Computed values

LaNiSn (P63/mmc); DFT-LDA; unit cell volume 133.6 Å³; number of formula units Z 2; volume per atom 22.27 Å³
cubic Th26N27 (Fm-3m); r2SCAN meta-GGA; unit cell volume (212 atoms) 3723 Å³
hexagonal BaSrSn6 (P-6m2); r2SCAN meta-GGA; unit cell volume (8 atoms) 248.4 Å³
orthorhombic Mg2CdSe2Te (Cmc21); DFT-LDA (remark: doubtful: the cell isn't fully relaxed); unit cell volume 683.6 Å³; number of formula units Z 4; volume per atom 28.48 Å³
cubic LiAg2Si (Fm-3m); AM05; unit cell volume (16 atoms) 235.0 Å³
Ni6In4SnBi3 (R3m); r2SCAN meta-GGA; unit cell volume (hexagonal axes) 874.9 Å³; number of atoms in the cell 42; volume per atom 20.83 Å³
monoclinic Mg2Cu2SbAs (Pm); r2SCAN meta-GGA; unit cell volume (24 atoms) 439.9 Å³; volume per atom 18.33 Å³
LiLaMo2O8 (I-4); DFT (PBE); unit cell volume (24 atoms) 328.8 Å³